At the MACE-MPA-0 (machine-learned potential) level, α-cristobalite-like CO2 (space group P41212) shows a volume of the conventional unit cell (Z = 4) of 96.54 Å³.
According to vdW-DF2, FrAg3S2 (space group P-3m1) (remark: doubtful: it relaxed to a cell whose proportions differ from the given one's by over 8%) has a volume of the conventional unit cell of 207.8 Å³ and a number of formula units Z of 1.